CeLiO2 in P21/c by r²SCAN+U → K/μ 2.01, longitudinal wave velocity 5.59 km/s, transverse elastic wave velocity vt 3.06 km/s, Debye sound velocity vD 3.41 km/s, Debye temperature (ΘD) 435 K, minimum lattice thermal conductivity 1.2 W/m-K
PSbSr2Zn in P21/m by r²SCAN+rVV10 → K/μ 1.79, longitudinal wave velocity 3.91 km/s, transverse elastic wave velocity vt 2.22 km/s, Debye sound velocity vD 2.46 km/s, Debye temperature (ΘD) 237 K, minimum lattice thermal conductivity 0.48 W/m-K
TaRh5 in Cmmm by DFT-r2SCAN (remark: metallic, and in good metals electrons carry most of the heat) → K/μ 1.84, longitudinal wave velocity 5.94 km/s, transverse elastic wave velocity vt 3.33 km/s, Debye sound velocity vD 3.71 km/s, Debye temperature (ΘD) 456 K, minimum lattice thermal conductivity 1.2 W/m-K
Br6CdMn2 in P-31m by r²SCAN+U+rVV10 → K/μ 1.96, longitudinal wave velocity 2.79 km/s, transverse elastic wave velocity vt 1.53 km/s, Debye sound velocity vD 1.71 km/s, Debye temperature (ΘD) 169 K, minimum lattice thermal conductivity 0.36 W/m-K
CoSnZn in Cmcm by DFT-r2SCAN (remark: metallic, and in good metals electrons carry most of the heat) → K/μ 1.68, longitudinal wave velocity 4.75 km/s, transverse elastic wave velocity vt 2.74 km/s, Debye sound velocity vD 3.04 km/s, Debye temperature (ΘD) 365 K, minimum lattice thermal conductivity 0.92 W/m-K
Sc5IrAu4 in P4/mmm by DFT-r2SCAN (remark: metallic, and in good metals electrons carry most of the heat) → K/μ 3.29, longitudinal wave velocity 4.08 km/s, transverse elastic wave velocity vt 1.90 km/s, Debye sound velocity vD 2.14 km/s, Debye temperature (ΘD) 239 K, minimum lattice thermal conductivity 0.62 W/m-K
AlPt4Si3Zr2 in P-4m2 by DFT-r2SCAN (remark: metallic, and in good metals electrons carry most of the heat) → K/μ 2.70, longitudinal wave velocity 5.11 km/s, transverse elastic wave velocity vt 2.54 km/s, Debye sound velocity vD 2.85 km/s, Debye temperature (ΘD) 335 K, minimum lattice thermal conductivity 0.88 W/m-K
Cu4Si4Ta5 in I4/m by DFT-r2SCAN (remark: metallic, and in good metals electrons carry most of the heat) → K/μ 1.82, longitudinal wave velocity 5.62 km/s, transverse elastic wave velocity vt 3.17 km/s, Debye sound velocity vD 3.52 km/s, Debye temperature (ΘD) 434 K, minimum lattice thermal conductivity 1.1 W/m-K